Calculated properties

r2SCAN+rVV10 gives La5Sb4Te [Immm] (remark: metallic, and in good metals electrons carry most of the heat) a bulk over shear modulus of 1.75, a longitudinal sound speed of 4.04 km/s, a transverse sound speed of 2.30 km/s, a mean sound speed of 2.56 km/s, a Debye temperature of 234 K and a minimum lattice thermal conductivity of 0.45 W/(m K).
r2SCAN+rVV10 gives TiK8As4 [Fd-3m, cubic] (calculated at 300 K) a frequency below which heat is carried in 100 nm grains (50%) of 36 cm-1 and a frequency below which heat is carried in 100 nm grains (90%) of 105 cm-1.
r2SCAN+rVV10 and r2SCAN gives Ag2BaSiSe4 [I222, orthorhombic] an electron Frohlich coupling of 0.906, an electron polaron binding of 16 meV, an electron polaron mass of 0.26 m_e, a hole Frohlich coupling of 1.15, a hole polaron binding of 20 meV and a hole polaron mass of 0.44 m_e.
PBEsol predicts that PbMg2S3 [P-3m1, trigonal] (under biaxial strain of +1% in the (0001) plane) has a lowest optical phonon at the zone centre (negative if imaginary) of 71.22 cm⁻¹, a mean lattice thermal conductivity at 300 K of 2.273 W/(m K), a lattice thermal conductivity across the c axis at 300 K of 2.365 W/(m K), a lattice thermal conductivity along the c axis at 300 K of 2.090 W/(m K) and a mean lattice thermal conductivity at 300 K with a single isotope of each element of 2.288 W/(m K).
r2SCAN gives a neutral vacant sulfur site in Nb4CrS8 [P63/mmc, hexagonal] (4f (1/3, 2/3, z) with z = 0.12, S-rich chemical potentials) a unrelaxed formation energy of 3.53 eV and a change of net moment of 0.1 μB.
r2SCAN+rVV10 predicts that ReK2Br2Cl4 [C2/m, monoclinic] has a net magnetic moment of 0.00 μB/atom.
r2SCAN gives Zr2Cr4Si5 [Ibam] a formation energy of -0.48 eV/atom.
HSE06+D3 gives Al2BeO4 [Pnma, orthorhombic] an electronic permittivity of 2.96.
r2SCAN gives Mg3Au4 [I4/mmm] a states at Fermi level with spin-orbit coupling of 0.27 per eV per atom.
PET-OMAD-S (machine-learned potential) gives ordered Mg0.75Zn0.25Se0.5Te0.5 [Pmm2, orthorhombic] (remark: without LO-TO splitting) a highest zone-center phonon frequency of 284 cm-1.
r2SCAN gives a (01-12)-oriented surface of Al9Ni3La [R32, rhombohedral] (outermost layer Al, subsurface Al and 2 Ni and, on the other side, outermost layer LaAl, subsurface Al, Al and Ni2Al) a mean surface energy of 1.64 J/m² and a mean tensile surface stress averaged over directions of 1.4 N/m.
r2SCAN+rVV10 gives Ba2SeICl [P3m1, trigonal] an energy above hull of 127 meV/atom, a cohesive energy of 4.38 eV/atom, a density of 4.38 g/cm³ and a formation energy with spin-orbit coupling of -2.396 eV/atom.
r2SCAN+rVV10 gives VSbSe [C2/m, monoclinic] a calculated band gap with spin-orbit coupling of 0.00 eV.
SevenNet-0 (machine-learned potential) gives YBa2O4 [I4/mmm, tetragonal] a lowest optical phonon at the zone centre (negative if imaginary) of 47.34 cm⁻¹.
HSE06 gives interstitial Ba in BaTiO3 [Amm2] (remark: By its imaginary polar vibration the perfect crystal would distort at 0 K, and these numbers are for the undistorted form) a transition level above valence band (+2/+1) of 3.37 eV and a transition level below conduction band (+2/+1) of 0.54 eV.
PBEsol+DMFT gives VZrSb [I4/mmm, tetragonal] a largest lasting moment of a d shell in the paramagnet of 0.276 μB, a largest instantaneous moment of a d shell of 1.885 μB and a mass enhancement of the quasiparticles of 1.227.